r2SCAN gives AgSbH6 (P4/mmm) (P4/mmm order with 67% unlike pairs) a density of 3.782 g/cm³ and a mean distance to the nearest neighbour of 1.845 Å.
r2SCAN+rVV10 gives monoclinic Cu8Hg3Se8Si4Te8W (C2, No. 5) a density of 6.45 g/cm³, an energy above competing phases of 148 meV/atom, a cohesive energy of 3.39 eV/atom and a states at Fermi level of 0.10 per eV per atom.
r2SCAN predicts that monoclinic GeO6Si2 (C2, No. 5) has a density of 3.21 g/cm³, an energy above competing phases of 29 meV/atom and a cohesive energy of 5.95 eV/atom.
r2SCAN predicts that MgNb (R-3m) has a density of 5.08 g/cm³, an energy above competing phases of 311 meV/atom, a cohesive energy of 3.76 eV/atom and a states at Fermi level of 1.00 per eV per atom.
r2SCAN gives Sc5As4Te (R-3m) a density of 5.04 g/cm³, an energy above competing phases of 16 meV/atom, a cohesive energy of 4.96 eV/atom and a states at Fermi level of 0.25 per eV per atom.
r2SCAN gives trigonal As4Ga4Si (P31m, No. 157) a density of 4.98 g/cm³ and an energy above competing phases of 39 meV/atom.
r2SCAN predicts that orthorhombic magnesium tantalate (MgTa2O6) (Pbcn, No. 60) has a density of 7.72 g/cm³, an energy above competing phases of 48 meV/atom and a cohesive energy of 6.92 eV/atom.
r2SCAN+rVV10 predicts that amorphous Sn–Ga–Zn–O (20.9 at.% Sn, 9 at.% Ga, 7.5 at.% Zn and 62.7 at.% O) (remark: a learned potential made the glass) has a density of 6.150 g/cm³, a Young's modulus of 118.359 GPa, a mean coordination of the cations of 5.320, a mean bond length of 2.018 Å and a formation energy of -1.783 eV/atom.
r2SCAN gives cubic B6Co21Sn2 (Fm-3m, No. 225) a density of 8.80 g/cm³.
r2SCAN predicts that monoclinic MgO5SiSn (Cc, No. 9) has a density of 4.395 g/cm³, a mean distance to the nearest neighbour of 1.759 Å, a lattice constant a of 6.958 Å, a lattice constant b of 8.304 Å, a lattice constant c of 7.224 Å and a β of the conventional cell of 114.6 °.
r2SCAN+rVV10 gives amorphous GeSeS (atomic ratio Ge:Se:S = 43:40:17) (remark: a learned potential made the glass) a density of 4.22 g/cm³.
r2SCAN+rVV10 gives ZnIn2SnSb4 (Pc) a density of 5.70 g/cm³, an energy above competing phases of 13 meV/atom and a cohesive energy of 2.83 eV/atom.